First-principles data

[r²SCAN] CuIrTi2 [P4/mmm]: unscreened plasma energy of free electrons = 3.80 eV, least unscreened plasma energy over polarisations = 3.65 eV, lowest plasmon = 14.54 eV, sunlight absorbed by an opaque piece = 45 %, daylight through a 10 nm film = 27 %, width of hyperbolic range = 0.00 eV
[r²SCAN] CuAgZn2 [P4/mmm]: unscreened plasma energy of free electrons = 9.64 eV, least unscreened plasma energy over polarisations = 9.53 eV, lowest plasmon = 9.79 eV, plasmonic quality −ε1/ε2 at 633 nm = 1.2, sunlight absorbed by an opaque piece = 18 %, daylight through a 10 nm film = 34 %
[r²SCAN] Pt7Zn12 [Pbam]: unscreened plasma energy of free electrons = 5.85 eV, least unscreened plasma energy over polarisations = 5.63 eV, lowest plasmon = 14.30 eV, plasmonic quality −ε1/ε2 at 633 nm = 0.59, sunlight absorbed by an opaque piece = 35 %
[r²SCAN] Ga2Hf3Ta [Fmm2]: unscreened plasma energy of free electrons = 3.48 eV, least unscreened plasma energy over polarisations = 3.08 eV, lowest plasmon = 17.40 eV, sunlight absorbed by an opaque piece = 46 %, daylight through a 10 nm film = 29 %, width of hyperbolic range = 0.00 eV
[r²SCAN] Mg6Rh [Cmcm]: unscreened plasma energy of free electrons = 5.05 eV, least unscreened plasma energy over polarisations = 4.17 eV, lowest plasmon = 11.45 eV, plasmonic quality −ε1/ε2 at 633 nm = 0.77, sunlight absorbed by an opaque piece = 25 %, daylight through a 10 nm film = 25 %
[r²SCAN] InRu5V4 [P4/mmm]: unscreened plasma energy of free electrons = 3.31 eV, least unscreened plasma energy over polarisations = 1.42 eV, lowest plasmon = 11.99 eV, sunlight absorbed by an opaque piece = 38 %, daylight through a 10 nm film = 11 %, width of hyperbolic range = 0.00 eV
[r²SCAN] La2RhPd3Ge4 [P-4m2]: unscreened plasma energy of free electrons = 4.05 eV, least unscreened plasma energy over polarisations = 2.12 eV, lowest plasmon = 13.33 eV, plasmonic quality −ε1/ε2 at 633 nm = 0.27, sunlight absorbed by an opaque piece = 41 %, daylight through a 10 nm film = 34 %
[r²SCAN] Sr2Pt4ZnSb3 [P-4m2]: unscreened plasma energy of free electrons = 4.31 eV, least unscreened plasma energy over polarisations = 3.57 eV, lowest plasmon = 13.34 eV, plasmonic quality −ε1/ε2 at 633 nm = 0.11, sunlight absorbed by an opaque piece = 44 %, daylight through a 10 nm film = 34 %
[r²SCAN] AgBaZn2 [R3m]: unscreened plasma energy of free electrons = 5.04 eV, least unscreened plasma energy over polarisations = 2.63 eV, lowest plasmon = 8.00 eV, plasmonic quality −ε1/ε2 at 633 nm = 1.3, sunlight absorbed by an opaque piece = 35 %, daylight through a 10 nm film = 51 %
[r²SCAN] CuSc3Si3 [C2/m]: unscreened plasma energy of free electrons = 2.08 eV, least unscreened plasma energy over polarisations = 1.66 eV, lowest plasmon = 16.12 eV, sunlight absorbed by an opaque piece = 49 %, daylight through a 10 nm film = 26 %, width of hyperbolic range = 0.00 eV
[r²SCAN] GaNi2Ti2 [P4/mbm]: unscreened plasma energy of free electrons = 3.78 eV, least unscreened plasma energy over polarisations = 2.31 eV, lowest plasmon = 15.93 eV, sunlight absorbed by an opaque piece = 40 %, daylight through a 10 nm film = 17 %, width of hyperbolic range = 0.00 eV
[r²SCAN] Sc7Rh2S2 [Imm2]: unscreened plasma energy of free electrons = 1.51 eV, least unscreened plasma energy over polarisations = 1.04 eV, lowest plasmon = 10.72 eV, plasmonic quality −ε1/ε2 at 633 nm = 0.08, sunlight absorbed by an opaque piece = 49 %, daylight through a 10 nm film = 40 %
[r²SCAN] Al2Hf2Ni3Pd [P-4m2]: unscreened plasma energy of free electrons = 4.59 eV, lowest plasmon = 15.89 eV, sunlight absorbed by an opaque piece = 46 %, daylight through a 10 nm film = 37 %, width of hyperbolic range = 0.00 eV, mean interband ε2 from 800 to 2500 nm = 29
[r²SCAN] Ag2ScY [P4/mmm]: unscreened plasma energy of free electrons = 4.66 eV, least unscreened plasma energy over polarisations = 3.99 eV, lowest plasmon = 11.23 eV, plasmonic quality −ε1/ε2 at 633 nm = 0.51, sunlight absorbed by an opaque piece = 40 %, daylight through a 10 nm film = 51 %
[r²SCAN] La3Pt8Rh [R-3m]: unscreened plasma energy of free electrons = 3.02 eV, least unscreened plasma energy over polarisations = 2.36 eV, plasmonic quality −ε1/ε2 at 633 nm = 0.13, sunlight absorbed by an opaque piece = 39 %, daylight through a 10 nm film = 20 %, width of hyperbolic range = 0.00 eV
[r²SCAN] Nb2Ni2Zn [P4/mbm]: unscreened plasma energy of free electrons = 3.40 eV, least unscreened plasma energy over polarisations = 3.29 eV, lowest plasmon = 16.33 eV, sunlight absorbed by an opaque piece = 41 %, daylight through a 10 nm film = 15 %, width of hyperbolic range = 0.00 eV
[r²SCAN] CeMgZn2 [Fm-3m]: unscreened plasma energy of free electrons = 4.42 eV, lowest plasmon = 12.60 eV, plasmonic quality −ε1/ε2 at 633 nm = 0.54, sunlight absorbed by an opaque piece = 40 %, daylight through a 10 nm film = 33 %, mean interband ε2 from 800 to 2500 nm = 31
[r²SCAN] CuPdRh [P4/nmm]: unscreened plasma energy of free electrons = 5.25 eV, least unscreened plasma energy over polarisations = 4.55 eV, plasmonic quality −ε1/ε2 at 633 nm = 0.79, sunlight absorbed by an opaque piece = 25 %, daylight through a 10 nm film = 18 %, width of hyperbolic range = 0.00 eV
[r²SCAN] Y2Pd3Al5 [Ibam]: unscreened plasma energy of free electrons = 2.59 eV, least unscreened plasma energy over polarisations = 2.12 eV, lowest plasmon = 14.71 eV, plasmonic quality −ε1/ε2 at 633 nm = 0.15, sunlight absorbed by an opaque piece = 43 %, daylight through a 10 nm film = 32 %
[r²SCAN] Mn8Ru [I4/mmm]: unscreened plasma energy of free electrons = 2.52 eV, least unscreened plasma energy over polarisations = 1.75 eV, lowest plasmon = 12.54 eV, sunlight absorbed by an opaque piece = 42 %, daylight through a 10 nm film = 17 %, width of hyperbolic range = 0.00 eV
[r²SCAN] Ga2In5Sn5 [C2/m]: unscreened plasma energy of free electrons = 7.45 eV, least unscreened plasma energy over polarisations = 6.65 eV, lowest plasmon = 12.33 eV, plasmonic quality −ε1/ε2 at 633 nm = 1.9, sunlight absorbed by an opaque piece = 12 %, daylight through a 10 nm film = 12 %
[r²SCAN] CoTiZr [P4/nmm]: unscreened plasma energy of free electrons = 4.21 eV, least unscreened plasma energy over polarisations = 3.64 eV, lowest plasmon = 15.68 eV, sunlight absorbed by an opaque piece = 46 %, daylight through a 10 nm film = 20 %, width of hyperbolic range = 0.00 eV
[r2SCAN+rVV10] Ba2PtBi3 [Fmmm]: unscreened plasma energy of free electrons = 2.99 eV, least unscreened plasma energy over polarisations = 1.47 eV, lowest plasmon = 10.09 eV, sunlight absorbed by an opaque piece = 55 %, daylight through a 10 nm film = 33 %, width of hyperbolic range = 0.00 eV
[r²SCAN] LaRh [Cmcm]: unscreened plasma energy of free electrons = 3.08 eV, least unscreened plasma energy over polarisations = 2.46 eV, lowest plasmon = 10.70 eV, sunlight absorbed by an opaque piece = 42 %, daylight through a 10 nm film = 18 %, width of hyperbolic range = 0.00 eV
[r2SCAN+rVV10] Al2ILa2 [P63/mmc]: unscreened plasma energy of free electrons = 2.91 eV, least unscreened plasma energy over polarisations = 1.23 eV, lowest plasmon = 13.55 eV, plasmonic quality −ε1/ε2 at 633 nm = 0.01, sunlight absorbed by an opaque piece = 53 %, daylight through a 10 nm film = 38 %
[r²SCAN] GaNiTi [P-6m2]: unscreened plasma energy of free electrons = 4.01 eV, least unscreened plasma energy over polarisations = 3.55 eV, lowest plasmon = 14.97 eV, sunlight absorbed by an opaque piece = 46 %, daylight through a 10 nm film = 21 %, width of hyperbolic range = 0.00 eV
[r²SCAN] Ga5Ir4Pd [P4/mmm]: unscreened plasma energy of free electrons = 5.57 eV, least unscreened plasma energy over polarisations = 5.33 eV, lowest plasmon = 20.24 eV, plasmonic quality −ε1/ε2 at 633 nm = 0.03, sunlight absorbed by an opaque piece = 42 %, daylight through a 10 nm film = 34 %
[r²SCAN] BaIrAuGa2 [P4/mmm]: unscreened plasma energy of free electrons = 2.93 eV, least unscreened plasma energy over polarisations = 2.23 eV, lowest plasmon = 12.33 eV, sunlight absorbed by an opaque piece = 62 %, daylight through a 10 nm film = 33 %, width of hyperbolic range = 0.00 eV
[r²SCAN] CuGeIrRh [F-43m]: unscreened plasma energy of free electrons = 5.70 eV, lowest plasmon = 20.45 eV, plasmonic quality −ε1/ε2 at 633 nm = 0.16, sunlight absorbed by an opaque piece = 43 %, daylight through a 10 nm film = 26 %, mean interband ε2 from 800 to 2500 nm = 21
[r2SCAN+rVV10] La2OScY [P4/mmm]: unscreened plasma energy of free electrons = 3.89 eV, least unscreened plasma energy over polarisations = 3.71 eV, lowest plasmon = 8.24 eV, plasmonic quality −ε1/ε2 at 633 nm = 0.37, sunlight absorbed by an opaque piece = 37 %, daylight through a 10 nm film = 28 %
[r²SCAN] Ge3NiZr3 [C2/m]: unscreened plasma energy of free electrons = 2.24 eV, least unscreened plasma energy over polarisations = 2.01 eV, lowest plasmon = 17.69 eV, sunlight absorbed by an opaque piece = 47 %, daylight through a 10 nm film = 26 %, width of hyperbolic range = 0.00 eV
[r²SCAN] Ag4Al3La2Zn [P-4m2]: unscreened plasma energy of free electrons = 4.17 eV, least unscreened plasma energy over polarisations = 3.55 eV, lowest plasmon = 11.55 eV, plasmonic quality −ε1/ε2 at 633 nm = 0.33, sunlight absorbed by an opaque piece = 35 %, daylight through a 10 nm film = 33 %